Calculated properties

NaBO2 (#36) by DFT (r2SCAN) => unit-cell volume (Z = 4) 205.7 Å³
Y4InS2 (Cmcm) by DFT (r2SCAN) => unit-cell volume 704.2 Å³, number of atoms in the cell 28, volume per atom 25.15 Å³